First-principles data

We ran DFT (r2SCAN) on Gd4TiO4Se4 in C2/m and found that its magnetic moment is 0.00 μB/atom.
We ran r2SCAN+D4 on orthorhombic zinc diselenite in Pbcn and found that its magnetic moment is 0.00 μB/atom.
We ran r2SCAN+U on monoclinic Eu₂PuMoO₆ in C2/m and found that its magnetic moment is 2.00 μB/atom.
When tetragonal Ni₁₃CoIr₂ in P4/mmm is calculated with DFT (r2SCAN), the magnetic moment is 0.68 μB/atom.
When hexagonal Zn₂InGaO₅ in P6₃/mmc is calculated with DFT (r2SCAN), the magnetic moment is 0.00 μB/atom.
We ran vdW-DF2 on Heusler Co₂FeGa and found that its magnetic moment is 1.25 μB/atom. Measurements on it find a saturation moment per atom of 1.29 μB.
We ran hybrid DFT (HSE06) on rhombohedral Y₃O₃N in R-3m and found that its magnetic moment is 0.00 μB/atom.
We ran r2SCAN+rVV10 on monoclinic cesium plutonyl chloride in C2/m and found that its magnetic moment is 0.22 μB/atom.